* MoSeS (space group P-3m1): r2SCAN+rVV10 S_vib(50 K) 5.1 J/(mol K), S_vib(100 K) 18.9 J/(mol K), S_vib(200 K) 50.1 J/(mol K), S_vib(298 K) 74.4 J/(mol K), S_vib(600 K) 123.3 J/(mol K), S_vib(1000 K) 160.5 J/(mol K)